La3Rh2 (space group R-3) | r2SCAN | ΔE_hull 19 meV per atom | cohesion energy 5.22 eV per atom | mass density 7.81 g/cm³
ordered C₂NSBr₀.₅Cl₀.₅ (space group #62) | r²SCAN+rVV10 | ΔE_hull 356 meV per atom | cohesion energy 4.65 eV per atom | mass density 2.35 g/cm³
Na2CeCdSe4 (space group P2/m) | r²SCAN+rVV10 | ΔE_hull 28 meV per atom | cohesion energy 3.75 eV per atom | mass density 5.10 g/cm³
cesium uranium selenide (Cs₃USe₄) (space group #13) | r²SCAN+rVV10 | ΔE_hull 0.0 meV per atom | cohesion energy 3.88 eV per atom | mass density 5.15 g/cm³ | E_form (SOC) -1.503 eV per atom
LiLu(CN₂)₂ (space group #60) | r2SCAN | ΔE_hull 0.0 meV per atom | cohesion energy 5.91 eV per atom | mass density 4.35 g/cm³
silver rhodium tin sulfide (AgRhSnS₄) (space group #74) | r2SCAN | ΔE_hull 0.0 meV per atom | cohesion energy 3.89 eV per atom | mass density 5.35 g/cm³ | E_form (SOC) -0.542 eV per atom
Rb₂CuCr₄O₁₄·2H₂O (space group #2) | r²SCAN+U | ΔE_hull 6 meV per atom | mass density 3.06 g/cm³
KTlGeF6 (space group P312) | r2SCAN | ΔE_hull 57 meV per atom | cohesion energy 4.02 eV per atom | mass density 4.25 g/cm³ | E_form (SOC) -2.651 eV per atom
C₅H₅Br₂N₃ (space group #60) | r²SCAN+rVV10 | ΔE_hull 231 meV per atom | cohesion energy 4.58 eV per atom | mass density 2.56 g/cm³
PrNdCl6 (space group P-6) | r²SCAN+rVV10 (remark: 4f levels left out) | ΔE_hull 1 meV per atom | mass density 4.07 g/cm³
nitryl fluoride (space group #14) | r²SCAN+rVV10 | ΔE_hull 9 meV per atom | cohesion energy 3.37 eV per atom | mass density 2.06 g/cm³; vs lab value: NO2F (solid): density = 1.92 g/cm³
calcium zinc manganese oxide (Ca₂ZnMnO₅) (space group #36) | r²SCAN+U | ΔE_hull 85 meV per atom | mass density 4.45 g/cm³
C₉H₁₃ClNO₂P (space group #2) | r²SCAN+rVV10 | ΔE_hull 168 meV per atom | cohesion energy 4.59 eV per atom | mass density 1.45 g/cm³
sodium scandium chloride (Na₃ScCl₆) (space group #14) | r2SCAN | ΔE_hull 0.0 meV per atom | cohesion energy 3.75 eV per atom | mass density 2.31 g/cm³
cobalt manganese oxide (CoMnO₄) (space group #10) | r²SCAN+U+rVV10 | ΔE_hull 146 meV per atom | mass density 4.82 g/cm³
InGaGeF₆ (space group #156) | r²SCAN+rVV10 | ΔE_hull 180 meV per atom | cohesion energy 4.07 eV per atom | mass density 4.20 g/cm³